Simulation summary

Formula, Space group, System, Functional, Result
MgVIr2, P4/mmm, -, DFT-r2SCAN, MFA critical temperature Tc 290 K; paramagnetic Curie temperature θp 289 K
Ir(001) on YF3(010) (β-YF3 structure), -, -, r2SCAN+rVV10 with HSE06 band edges, n-type SBH 4.38 eV
BaCa2PbI8, P2/m, -, r2SCAN+rVV10, ΔE_hull 65 meV/atom; cohesive energy per atom 3.35 eV atom⁻¹; mass density 4.51 g cm⁻³; spin-orbit-corrected formation energy per atom -1.531 eV atom⁻¹
ordered Mg0.125Zn0.875Se, F-43m, "selenium antisite on the zinc site, site 4b at 0.5 0.5 0.5, in the growth that favours it most", r2SCAN with HSE06 band edges, formation energy at the VBM for charge state +2 0.80 eV; formation energy at the VBM for charge state +1 1.07 eV; formation energy at the VBM for charge state 0 1.77 eV; formation energy at the VBM for charge state -1 3.72 eV; formation energy at the VBM for charge state -2 5.74 eV